DFT results

We ran r2SCAN on GaRu5Sc4 (space group P4/mmm, #123) and found that its Fermi-level density of states is 0.83 per eV per atom.
We ran r²SCAN+rVV10 with HSE06 band edges on Ca3SnO(110) [Pm-3m] on top of BN(0001) [P63/mmc] and found that its band offset VBM(Ca3SnO) − VBM(BN) is 5.48 eV and its band offset CBM(Ca3SnO) − CBM(BN) is 0.203 eV.
When Ga3MoTi2 (space group Cmmm, #65) is calculated with r2SCAN, the shear modulus G is 77.0 GPa, the Young's modulus E is 196 GPa, the Poisson ratio (ν) is 0.28, the theoretical density is 7.20 g/cm3, the bulk modulus B is 146 GPa and the universal elastic anisotropy index is 1.1.
When Nb4MnRh5 (space group P4/mmm) is calculated with r2SCAN, the volume scaling exponent of the magnetic moment is 0.61 and the bulk modulus B is 217 GPa.